DFT results

When Cu3TiS4 (space group P-43m) is calculated with DFT-PBEsol, the total magnetization per formula unit is 0.00 μB.